Simulation summary

Compound	Symmetry	Functional	Result
alpha-copper(II) niobate	-	r2SCAN+U	largest atom-resolved magnetic moment 0.74 Bohr magnetons; saturation magnetic polarisation J_s 0.00 T; energy by which FM order is favored over the best competing order -2 meV per magnetic atom
Rb2MgAt4	I4/mmm, #139	r2SCAN+rVV10	conduction-band effective mass 0.31 mₑ